Crystal  Space group  Functional  Ba 5d partial density of states at the Fermi level per eV per Ba atom  Cu 3d partial density of states at the Fermi level per eV per Cu atom  Al 3p partial density of states at the Fermi level per eV per Al atom  S 3p partial density of states at the Fermi level per eV per S atom
BaCu2AlS4  I222  DFT (r2SCAN)  0.007  0.17  0.005  0.10